Computed values

| compound | space group | case | method | remark | m_e* [m_0] |
|---|---|---|---|---|---|
| RbCsAg3AuSb2 | Cm | - | DFT-r2SCAN | - | 0.33 |
| tetragonal ordered AlAs0.25Sb0.75 | I-42m, no. 121 | - | EV93 | doubtful | 0.23 |
| monoclinic Cs2Er2PaS6 | C2/m, no. 12 | - | r2SCAN+rVV10 | - | 1.20 |
| Li2NbVOs2Ge2 | P-4m2 | - | DFT-r2SCAN | - | 0.59 |
| monoclinic Cu2NiAsO6 | C2/c, no. 15 | - | r2SCAN+U | - | 5.80 |
| In5As4P | Imm2 | - | DFT-r2SCAN | doubtful: the gap is so narrow that the bands may be inverted | 0.02 |
| tetragonal AuScTe2 | P-421m, no. 113 | - | r2SCAN+rVV10 | - | 0.50 |
| orthorhombic MgSiN2 | Pna21 | -0.8% uniaxial strain along [001] | DFT-r2SCAN | - | 0.36 |
| RbTlIn2Br4 | P2/m | - | r2SCAN+rVV10 | - | 0.37 |
| triclinic C22H32S4 | P-1, no. 2 | - | r2SCAN+rVV10 | - | 4.90 |
| trigonal KIn3O2F6 | P-3m1, no. 164 | - | DFT-r2SCAN | - | 0.57 |
| monoclinic CsKHgCl4 | P21/m, no. 11 | - | r2SCAN+rVV10 | - | 0.73 |